* KMn5Se8 in C2/m: r²SCAN volume of the conventional unit cell (28 atoms) 626.6 Å³, volume per atom 22.38 Å³